Compound; Space group; Functional; Result
MgAu5Bi; P4/mmm; r²SCAN; "Au 5d PDOS per atom integrated over occupied states 9.7; DOS-weighted average of E − E_F over occupied Au 5d states -4.63 eV; Bi 6s PDOS per atom integrated over occupied states 2.0; DOS-weighted average of E − E_F over occupied Bi 6s states -11.00 eV; Bi 6p PDOS per atom integrated over occupied states 3.3; DOS-weighted average of E − E_F over occupied Bi 6p states -3.20 eV"
VCuSn2; P4/nmm; r²SCAN; "Sn 5p PDOS per atom integrated over occupied states 2.9; DOS-weighted average of E − E_F over occupied Sn 5p states -3.56 eV"
La3Ni7Ga2; R-3m; r²SCAN; "La 5d PDOS per atom integrated over occupied states 2.5; DOS-weighted average of E − E_F over occupied La 5d states -2.59 eV; La 4f PDOS per atom integrated over occupied states 0.2; DOS-weighted average of E − E_F over occupied La 4f states -1.77 eV; Ni 3d PDOS per atom integrated over occupied states 8.8; DOS-weighted average of E − E_F over occupied Ni 3d states -1.92 eV"
Cs3LaPm2S6; C2/m; r2SCAN+rVV10; "Cs 5p PDOS per atom integrated over occupied states 6.0; occupied Cs 5p band center relative to the valence band maximum -7.71 eV; La 5d PDOS per atom integrated over occupied states 1.7; La 4f PDOS per atom integrated over occupied states 0.2; occupied La 4f band center relative to the valence band maximum -0.64 eV; Pm 5d PDOS per atom integrated over occupied states 1.8"
Y2Co4AlGe3; P-4m2; r²SCAN; "Y 4d PDOS per atom integrated over occupied states 2.1; DOS-weighted average of E − E_F over occupied Y 4d states -2.67 eV; Co 3d PDOS per atom integrated over occupied states 8.0; DOS-weighted average of E − E_F over occupied Co 3d states -1.79 eV; Al 3p PDOS per atom integrated over occupied states 2.2; DOS-weighted average of E − E_F over occupied Al 3p states -3.61 eV"
Ba4Fe3O10; I4/mmm; r2SCAN+U; "Ba 5p PDOS per atom integrated over occupied states 5.9; DOS-weighted average of E − E_F over occupied Ba 5p states -10.42 eV; Fe 3d PDOS per atom integrated over occupied states 5.7; DOS-weighted average of E − E_F over occupied Fe 3d states -5.89 eV; O 2p PDOS per atom integrated over occupied states 5.2; DOS-weighted average of E − E_F over occupied O 2p states -2.15 eV"
Y2ZrRhPt2Zn3; Amm2; r²SCAN; "Pt 5d PDOS per atom integrated over occupied states 9.0; DOS-weighted average of E − E_F over occupied Pt 5d states -3.77 eV; Zn 3d PDOS per atom integrated over occupied states 10; DOS-weighted average of E − E_F over occupied Zn 3d states -7.32 eV"
MgCd4S5; I-4; r2SCAN+rVV10; "Cd 4d PDOS per atom integrated over occupied states 10; occupied Cd 4d band center relative to the valence band maximum -7.39 eV; S 3p PDOS per atom integrated over occupied states 5.3; occupied S 3p band center relative to the valence band maximum -1.87 eV"
Sr2Ni5Sn4; C2/m; r²SCAN; "Ni 3d PDOS per atom integrated over occupied states 9.0; DOS-weighted average of E − E_F over occupied Ni 3d states -1.74 eV; Sn 5s PDOS per atom integrated over occupied states 1.6; DOS-weighted average of E − E_F over occupied Sn 5s states -7.65 eV; Sn 5p PDOS per atom integrated over occupied states 3.2; DOS-weighted average of E − E_F over occupied Sn 5p states -2.79 eV"
PuIr2Si2; P4/nmm; r²SCAN; "Pu 6d PDOS per atom integrated over occupied states 2.6; DOS-weighted average of E − E_F over occupied Pu 6d states -3.70 eV; Pu 5f PDOS per atom integrated over occupied states 5.3; DOS-weighted average of E − E_F over occupied Pu 5f states -1.25 eV; Ir 5d PDOS per atom integrated over occupied states 8.0; DOS-weighted average of E − E_F over occupied Ir 5d states -3.52 eV"
La2Ag2GeSi; P-6m2; r²SCAN; "Ge 4s PDOS per atom integrated over occupied states 1.4; DOS-weighted average of E − E_F over occupied Ge 4s states -8.55 eV; Ge 4p PDOS per atom integrated over occupied states 3.3; DOS-weighted average of E − E_F over occupied Ge 4p states -2.06 eV; Si 3p PDOS per atom integrated over occupied states 3.3; DOS-weighted average of E − E_F over occupied Si 3p states -2.06 eV"
YTa3O9; P1; r²SCAN; "Y 4d PDOS per atom integrated over occupied states 1.1; occupied Y 4d band center relative to the valence band maximum -2.80 eV; Ta 5d PDOS per atom integrated over occupied states 2.3; occupied Ta 5d band center relative to the valence band maximum -3.82 eV; O 2p PDOS per atom integrated over occupied states 4.9; occupied O 2p band center relative to the valence band maximum -2.36 eV"